Simulation summary

Q: What does r²SCAN+U give for BiCrTiO6 (P42nm)?
A: The valence-band separation E_v1 − E_v2 within the VBM spin channel is 0.40 eV.

Q: What does r²SCAN+rVV10 give for TlIn₂PuI₆ (R3, rhombohedral)?
A: The effective hole mass parallel to the ab plane is 1.1 m_0 and the m_h* (∥ c) is 4.8 m_0.